Computed values

- CoLi7 (Fm-3m): PET-OMat-S (machine-learned potential) (remark: not the ground state) volume of the conventional unit cell 517.8 Å³, number of formula units Z 4
- Sr2ZrTiO6 (Pmm2, no. 25): MACE-MPA-0+D3(BJ) (machine-learned potential) unit cell volume 134.9 Å³, number of atoms in the cell 10, volume per atom 13.49 Å³